DFT results

compound, space group, theory, theoretical direct band gap [eV], theoretical band gap including spin-orbit coupling [eV]
SnB2S4, P21/c, r2SCAN, 2.00, 1.95